DFT results

WB2 (No. 166) by WC -> D(E) averaged from about 0.2 eV below to about 0.2 eV above EF 0.300 states/eV per atom
NiNb (No. 123), in the unit cell of NbPt by TPSS -> D(E) averaged from about 0.2 eV below to about 0.2 eV above EF 1.036 states/eV per atom, average band velocity magnitude at EF 3.941 10⁵ m/s, largest local magnetic moment (spin contribution) 0.000 μB
PbSn2Si (No. 187) by r²SCAN+SOC -> D(E) averaged from about 0.2 eV below to about 0.2 eV above EF 0.168 states/eV per atom
Hf4Zr2FeAs2 (Amm2) by DFT (PBEsol) -> D(E) averaged from about 0.2 eV below to about 0.2 eV above EF 0.873 states/eV per atom
Zn2NbTi (No. 123) by HSE06 hybrid DFT -> D(E) averaged from about 0.2 eV below to about 0.2 eV above EF 0.479 states/eV per atom, average band velocity magnitude at EF 5.110 10⁵ m/s, G_Hill 69.82 GPa, aggregate Young's modulus Y (VRH) 178.6 GPa, elastic modulus C11 203.1 GPa, elastic modulus C12 101.6 GPa
Pd2CaGeSi (No. 107), (1 0 0) surface plane, 6.3 Å thick film by r2SCAN meta-GGA (remark: doubtful) -> D(E) averaged from about 0.2 eV below to about 0.2 eV above EF 0.613 states/eV per atom
Nb3ScC2P2 (No. 156), uniaxial strain ε = +1% along [1-100] by HSE06 hybrid DFT -> D(E) averaged from about 0.2 eV below to about 0.2 eV above EF 0.187 states/eV per atom, E_strained − E_unstrained 1.101 meV atom⁻¹, uniaxial tensile stress (negative in compression) 2.742 GPa
AlIr6Y2 (No. 12) by r2SCAN meta-GGA -> D(E) averaged from about 0.2 eV below to about 0.2 eV above EF 0.677 states/eV per atom
SrBa2Zn2Ga2 (R-3m) by HSE06 hybrid DFT -> D(E) averaged from about 0.2 eV below to about 0.2 eV above EF 0.587 states/eV per atom
AsSb2S4 (No. 166) by DFT-LDA -> D(E) averaged from about 0.2 eV below to about 0.2 eV above EF 0.346 states/eV per atom
PtCo2W (No. 119), (1 0 0) surface plane, 3.7 Å thick film by PBEsol+SOC -> D(E) averaged from about 0.2 eV below to about 0.2 eV above EF 1.579 states/eV per atom, maximum on-site orbital magnetic moment (absolute value) 0.115 μB
BaCuSe2, (001) film, about 9 Å thick (on the ordered crystal's own axes) by TM -> D(E) averaged from about 0.2 eV below to about 0.2 eV above EF 0.388 states/eV per atom
FeSc4SeS2 (No. 10) by DFT-LDA -> D(E) averaged from about 0.2 eV below to about 0.2 eV above EF 0.358 states/eV per atom
Sr8Ca (I4/mmm) by DFT (PBEsol) -> D(E) averaged from about 0.2 eV below to about 0.2 eV above EF 1.232 states/eV per atom
B2 InLa by WC -> D(E) averaged from about 0.2 eV below to about 0.2 eV above EF 0.581 states/eV per atom, average band velocity magnitude at EF 3.335 10⁵ m/s
Al2W3Ti3 (No. 155), (10-10) surface plane, 8.2 Å thick film by r²SCAN+SOC -> D(E) averaged from about 0.2 eV below to about 0.2 eV above EF 0.875 states/eV per atom
Al3CuNiPt (No. 99) by HSE06 hybrid DFT -> D(E) averaged from about 0.2 eV below to about 0.2 eV above EF 0.244 states/eV per atom
W3Ti2, thin (0001)-oriented layer, t_film ≈ 9 Å, surface ∥ parent {111}_cubic, outermost Ti → Ta by HSE06 hybrid DFT -> D(E) averaged from about 0.2 eV below to about 0.2 eV above EF 0.510 states/eV per atom
CuRhFe (No. 129) by DFT (PBEsol) -> D(E) averaged from about 0.2 eV below to about 0.2 eV above EF 1.092 states/eV per atom, spin polarization near the Fermi level -8.27 %, largest local magnetic moment (spin contribution) 2.408 μB, MAE (positive for easy axis) 0.028 meV atom⁻¹, E_MCA/V (easy axis positive) 0.370 MJ/m³, orbital magnetic moment μL of the most magnetic species 0.063 μB
PbGaZn4Ag2Ba2 (No. 5), under uniaxial strain of -2.4% in the [010] direction, other dimensions fixed by WC -> D(E) averaged from about 0.2 eV below to about 0.2 eV above EF 0.444 states/eV per atom
TiZrHf2N4 (No. 65) by HSE06 hybrid DFT (remark: doubtful: the k-mesh, or the interpolation on it, may be too coarse) -> D(E) averaged from about 0.2 eV below to about 0.2 eV above EF 0.238 states/eV per atom
InNi4Au (No. 65) by AM05 -> D(E) averaged from about 0.2 eV below to about 0.2 eV above EF 1.284 states/eV per atom
SnIrBaGe (No. 129), (1 0 0) surface plane, 4.2 Å thick film by r²SCAN+D3(BJ) (remark: doubtful) -> D(E) averaged from about 0.2 eV below to about 0.2 eV above EF 0.437 states/eV per atom
Pd3CdMgSi (No. 160), uniaxial strain ε = +1.6% along [1-100] by DFT (PBEsol) -> D(E) averaged from about 0.2 eV below to about 0.2 eV above EF 0.214 states/eV per atom, E_strained − E_unstrained 2.003 meV atom⁻¹, uniaxial tensile stress (negative in compression) 2.469 GPa